[DFT (r2SCAN)] Sc4ZrPd5 in P4/mmm: energy above hull = 23 meV/atom, cohesive energy = 5.07 eV/atom, states at Fermi level = 0.66 per eV per atom, unenhanced Sommerfeld coefficient = 15.5 mJ/(mol K²), density = 7.41 g/cm³
[DFT (r2SCAN)] Bi12GeO20 in I23: density at 300 K = 8.95 g/cm³, static bulk modulus = 63 GPa, bulk modulus at 0 K = 61 GPa, bulk modulus at 300 K = 58 GPa, heat capacity at constant pressure at 300 K = 703 J/(mol K), specific heat at 300 K = 0.242 J/(g K) [observed: density = 9.23 g/cm³ (cubic, single crystal), bulk modulus = 63.3 GPa]
[PBEsol+DMFT] VSn2 in P6422, #181: electronic heat capacity coefficient γ = 16.056 mJ/(mol K²)
[PBEsol+DMFT] Y2Pd2In, (100) slab, ~8 Å thick, outermost Pd replaced by Pt: electronic heat capacity coefficient γ = 6.590 mJ/(mol K²)
[DFT (r2SCAN)] YScV2O8 in I-4m2, #119: mean linear thermal expansion coefficient at 300 K = 4.973 10⁻⁶/K, thermal expansion coefficient across the c axis at 300 K = 2.011 10⁻⁶/K, thermal expansion coefficient along the c axis at 300 K = 10.90 10⁻⁶/K, mean Grüneisen parameter at 300 K = 0.912, heat capacity at constant pressure at 300 K = 221.2 J/(mol K), entropy at 298.15 K = 223.4 J/(mol K)
[DFT (r2SCAN)] Ag2MgSnS4 in I-4, #82: vibrational entropy (50 K) = 54.4 J/(mol K), vibrational entropy (100 K) = 116.8 J/(mol K), vibrational entropy (200 K) = 216.0 J/(mol K), vibrational entropy (298 K) = 285.6 J/(mol K), vibrational entropy (600 K) = 418.4 J/(mol K), vibrational entropy (1000 K) = 519.2 J/(mol K)
[DFT (r2SCAN)] ordered Ta0.5Nb0.5Zn in P4/mmm, #123: energy above hull = 99 meV/atom, cohesive energy = 4.41 eV/atom, states at Fermi level = 0.41 per eV per atom, unenhanced Sommerfeld coefficient = 1.92 mJ/(mol K²), density = 10.63 g/cm³, formation energy with spin-orbit coupling = -0.076 eV/atom
[DFT (r2SCAN)] K2LiCdF6 in Fm-3m, #225: energy above hull = 18 meV/atom, cohesive energy = 3.55 eV/atom, states at Fermi level = 0.40 per eV per atom, unenhanced Sommerfeld coefficient = 9.3 mJ/(mol K²), density = 3.70 g/cm³
[r2SCAN+rVV10] C6H6N2O8U in Pc, #7: vibrational entropy (50 K) = 34 J/(mol K), vibrational entropy (100 K) = 97 J/(mol K), vibrational entropy (200 K) = 214 J/(mol K), vibrational entropy (298 K) = 310 J/(mol K), vibrational entropy (600 K) = 547 J/(mol K), vibrational entropy (1000 K) = 775 J/(mol K)
[PBEsol+DMFT] CoPd2PtTe6 in R-3, #148, at a pressure of 1.5 GPa: electronic heat capacity coefficient γ = 11.86 mJ/(mol K²)
[r2SCAN, harmonic, at constant volume] SrCuAs in P63/mmc: harmonic heat capacity at 298 K by r2SCAN = 72.0 J/(mol K)
[DFT (r2SCAN)] ScPd15Zn4 in P4/mmm, #123: energy above hull = 49 meV/atom, cohesive energy = 4.00 eV/atom, states at Fermi level = 0.96 per eV per atom, unenhanced Sommerfeld coefficient = 45.4 mJ/(mol K²), density = 10.69 g/cm³
[PBEsol+DMFT] V2Sn3S10 in C2/m, #12, two-dimensional crystal, layer count 2: electronic heat capacity coefficient γ = 59.76 mJ/(mol K²)
[DFT (r2SCAN)] Ag2Ga in which indium replaces 1 of 9 gallium atoms: volume change on forming from the elements = -6.48 %, heat of formation = -0.0120 eV/atom, energy above competing phases = 0.0041 eV/atom
[PBEsol+DMFT] Ti3C2N in Immm, (010) surface, 4.3 Å film: electronic heat capacity coefficient γ = 4.764 mJ/(mol K²)
[r2SCAN+rVV10] melt-quenched amorphous Ge27Si20Te53 (remark: a learned potential made the glass): vibrational entropy at 300 K = 4.99 k_B per atom, zero-point energy = 28.0 meV/atom